With r2SCAN+SOC, we obtain for holes in La2MgO12Sr2Ti3 [P1] a (S²σ/τ)_max at T = 300 K of 9.3 ×10¹⁰ W/(m K² s), a (S²σ/τ)_max at T = 600 K of 24 ×10¹⁰ W/(m K² s) and a (S²σ/τ)_max at T = 900 K of 30 ×10¹⁰ W/(m K² s).
Calculations on Ba3Sr3As2P4 [P-62m] with r2SCAN+SOC yield a valence-band spin splitting of 0.00 meV, a valence-band spin-splitting strength αv of 0.14 eV Å and a SOC-induced conduction-band spin splitting of 0.00 meV.
Calculations on InMgSn4 [C2/m] with r2SCAN yield a 5s orbital population per In atom (occupied states) of 1.4, a barycentre of the filled part of the In 5s band referenced to the Fermi energy of -5.12 eV, a 5p orbital population per In atom (occupied states) of 2.0, a barycentre of the filled part of the In 5p band referenced to the Fermi energy of -3.83 eV, a 5s orbital population per Sn atom (occupied states) of 1.6 and a barycentre of the filled part of the Sn 5s band referenced to the Fermi energy of -6.94 eV.
With r2SCAN shifted to the HSE06 gap, we obtain for AgIMnO6 [P312] a computed onset energy in excess of the band gap Eg of 0.46 eV, a direct absorption onset at α = 10 μm⁻¹ of 2.68 eV, a coefficient of direct absorption for 589 nm light of 0.012 per μm and an ideal solar conversion efficiency of a 0.5 micron thick PV cell without phonon-assisted absorption of 11.6 %.
Calculations on Sb4GaAs5 [I-4] (on the lattice of In4GaAs5) with LDA yield a near-Fermi-level density of states (DOS, window half-width ≈ 0.2 eV) of 0.523 states/eV per atom.
Calculations on the Al4GaGeTi2(010) surface [Cmmm] with PBEsol yield a surface energy per unit area of 1.71 J m-2.
Calculations on the 119Sn Mössbauer spectrum of Ag2EuS4Sn [I222] with r2SCAN yield a Sn Mössbauer isomer shift with respect to CaSnO3 or SnO2 of 1.39 mm/s, a QS(Sn) of -0.05 mm/s, an electric field gradient Vzz at Sn of 0.62 ×10²¹ V/m² and a (Vxx − Vyy)/Vzz at the Sn site of 0.16.
With r2SCAN, we obtain for the (10-10) surface of MgCdInAsSe2 [P3m1] a surface energy per unit area of 0.62 J m-2.